SevenNet-l3i5 (machine-learned potential) predicts that Cd2Zn8Se3S5Te2 in C2 has a cell volume V of 964.7 Å³ and a number of formula units Z of 2.
HSE06 gives RaAgSF in P4/nmm a cell volume V (8 atoms) of 180.0 Å³.
r²SCAN gives Hf2Ti3GeO12 in Pc a cell volume V of 371.5 Å³ and a number of formula units Z of 2.
r2SCAN+rVV10 predicts that Rh3In3Bi4 in Im-3m has a cell volume V (Z = 4) of 910.0 Å³.
r2SCAN+U gives Na5Mn3O8 in C2 a cell volume V of 328.6 Å³ and a number of atoms in the cell of 32.
r²SCAN gives Mg4NbRh5 in P4/m a cell volume V of 150.3 Å³ and a number of formula units Z of 1.
PBE predicts that La2NP in R-3m has a cell volume V (hexagonal axes, 12 atoms) of 274.2 Å³.
r2SCAN+rVV10 gives MgGeN2 in Pmc21 a cell volume V of 93.04 Å³ and a number of formula units Z of 2.
LDA predicts that AlV in P4/mmm has a cell volume V (2 atoms) of 27.10 Å³ and a volume per atom of 13.55 Å³.
HSE06 gives tetragonal BaTiO3 in P4mm a cell volume V (5 atoms) of 64.33 Å³.
r2SCAN+SOC gives AgAl7 in Fm-3m a cell volume V of 515.7 Å³ and a number of atoms in the cell of 32.
r²SCAN predicts that Ca3Fe2O5I2 in I4/mmm has a cell volume V of 425.2 Å³ and a number of formula units Z of 2.
r²SCAN gives LaAgSn in P63/mmc a cell volume V of 163.3 Å³, a number of formula units Z of 2 and a volume per atom of 27.22 Å³.
PET-MAD-S 1.6 (machine-learned potential) predicts that Ag4Au2TaNbS8 in P-4m2 has a cell volume V of 437.7 Å³ and a number of formula units Z of 1.
r2SCAN+rVV10 gives CsYCdSe3 in Cmcm a cell volume V of 745.4 Å³ and a number of atoms in the cell of 24.
MACE-MPA-0 (machine-learned potential) predicts that SnMo3Se8 in R-3 has a cell volume V (hexagonal axes, Z = 3) of 756.1 Å³.
SevenNet-l3i5 (machine-learned potential) predicts that Cr4AlInB4 in C2/m has a cell volume V (20 atoms) of 207.0 Å³ and a volume per atom of 10.35 Å³.
LDA predicts that tetragonal PbTiO3 has a cell volume V (5 atoms) of 59.95 Å³ and a volume per atom of 11.99 Å³.
r²SCAN gives Ba8HfSn7O24 in Pm-3m a cell volume V (Z = 1) of 566.4 Å³.
PBEsol predicts that Ga2AlB2N5 in R3m has a cell volume V (hexagonal axes) of 538.0 Å³ and a number of formula units Z of 6.
r²SCAN predicts that Ni5Ir2Al5Si3 in R3m has a cell volume V (hexagonal axes, 45 atoms) of 566.5 Å³.
r²SCAN predicts that ordered La2Se1.5S1.5 in Pmc21 has a cell volume V (20 atoms) of 538.0 Å³.
PBE+D3(BJ) predicts that CdI2-type MgBr2 has a cell volume V of 78.90 Å³ and a number of atoms in the cell of 3.
MACE-MPA-0 (machine-learned potential) predicts that Sr2CuTeO6 in I4/m has a cell volume V of 262.5 Å³ and a number of atoms in the cell of 20.